{"formula": "LaO2Zn", "sg": "P4mm", "xc": "r²SCAN", "conventional cell volume [Å³]": 1168, "number of atoms in the cell": 80}
{"formula": "As3Cd4Rb", "sg": "P4/mmm", "xc": "GGA-PBE", "conventional cell volume [Å³]": 225.1, "number of formula units Z": 1}
{"formula": "Cl6In2Zr", "sg": "P-31m", "xc": "r²SCAN+rVV10", "conventional cell volume [Å³]": 284.3, "number of atoms in the cell": 9}
{"formula": "NiSiY", "sg": "P6_3/mmc", "xc": "r²SCAN", "conventional cell volume (6 atoms) [Å³]": 108.9}